Formula, Space group, Functional, Result
triclinic YMnGeO5, P-1, r2SCAN+U shifted to the HSE06 gap, refractive index n (λ → ∞) 1.96; high-frequency dielectric constant ε_∞ 3.85; optical constant n at 589 nm 2.01; static electronic birefringence 0.152; Δn(589 nm) 0.181; V_d 26
monoclinic In2Se, C2/m, r2SCAN+rVV10, "absorption cross section per particle volume (C_abs/V) for a small sphere immersed in water, 400 to 700 nm 10 μm²/μm³; absorption cross section per particle volume (C_abs/V) for a small sphere immersed in water, 700 to 1350 nm 4.6 μm²/μm³"